Computed values

B2 O4 V1 (C2/c) was studied in r2SCAN+U, where its vibrational entropy (50 K) equals 0.7 J/(mol K), its vibrational entropy (100 K) equals 7.7 J/(mol K), its vibrational entropy (200 K) equals 33.6 J/(mol K), its vibrational entropy (298 K) equals 64.4 J/(mol K), its vibrational entropy (600 K) equals 147.7 J/(mol K) and its vibrational entropy (1000 K) equals 226.1 J/(mol K).

Nb1 O4 Sr2 (I4/mmm) (using the Ba2NbO4 cell parameters) was studied in PBEsol+DMFT, where its electronic heat capacity coefficient γ equals 16.954 mJ/(mol K²).

Ge26As17Sb13Se44 glass (at.%) was studied in r2SCAN+rVV10 (remark: a learned potential made the glass), where its vibrational entropy at 300 K equals 4.88 k_B per atom and its zero-point energy equals 26.4 meV/atom.

Within r2SCAN, Ag1 Ga4 Y5 (P4/mmm) is found to have an energy above hull of 91 meV/atom, a cohesive energy of 4.07 eV/atom, a states at Fermi level of 0.52 per eV per atom, an unenhanced Sommerfeld coefficient of 12.3 mJ/(mol K²) and a density of 6.02 g/cm³.

calcium lanthanum sulfide (CaLa2S4) (I-42d) was studied in r2SCAN, where its isochoric heat capacity (50 K) equals 45.5 J/(mol K), its isochoric heat capacity (100 K) equals 106.4 J/(mol K), its isochoric heat capacity (200 K) equals 151.2 J/(mol K), its isochoric heat capacity (298 K) equals 163.1 J/(mol K), its isochoric heat capacity (600 K) equals 171.5 J/(mol K) and its isochoric heat capacity (1000 K) equals 173.6 J/(mol K).

Within r2SCAN, Sc5Mg2Rh2Cu (P4/mbm) is found to have an energy above hull of 54 meV/atom, a cohesive energy of 4.28 eV/atom, a states at Fermi level of 0.78 per eV per atom, an unenhanced Sommerfeld coefficient of 18.3 mJ/(mol K²) and a density of 4.43 g/cm³.

Within r2SCAN, CuSn with 5 of 10 Sn atoms replaced by In is found to have a volume change on forming from the elements of -3.66 %, a heat of formation of -0.0353 eV/atom and an energy above competing phases of 0.0041 eV/atom.

Ge2 Ni1 Rh1 Sr1 (I-4m2) was studied in r2SCAN, where its energy above hull equals 47 meV/atom, its cohesive energy equals 4.57 eV/atom, its states at Fermi level equals 0.52 per eV per atom, its unenhanced Sommerfeld coefficient equals 6.10 mJ/(mol K²) and its density equals 7.08 g/cm³.